Calculated properties

GGA-PBEsol gives NbRuCu4 (F-43m) (remark: without LO-TO splitting) an ω_max(Γ) of 401 cm⁻¹. GGA-PBEsol gives Nb₂Ni₄Al₃Ge₃ (I4/mmm) (remark: without LO-TO splitting) an ω_max(Γ) of 329 cm⁻¹. SevenNet-0 (machine-learned potential) predicts that Cu₂PbTe₃ (Imm2) (fixed Cu₂SnTe₃ cell) (remark: without LO-TO splitting) has an ω_max(Γ) of 199 cm⁻¹. PET-OMat-S+D3(BJ) (machine-learned potential) gives La₃H₃I₂ClBr₃ (Cm) (remark: without LO-TO splitting) an ω_max(Γ) of 1058 cm⁻¹.